DFT results

orthorhombic Hf-Ti-Cu compound HfTiCu4 in Cmmm was studied in DFT (r2SCAN) (remark: metallic, and in good metals electrons carry most of the heat), where its ratio of bulk to shear moduli (K/G) equals 3.94, its longitudinal speed of sound equals 4.58 km s⁻¹, its S-wave velocity V_S equals 2.00 km s⁻¹, its average elastic wave velocity v_m equals 2.25 km s⁻¹, its Debye characteristic temperature equals 278 K and its lower limit of lattice thermal conductivity equals 0.82 W/m-K.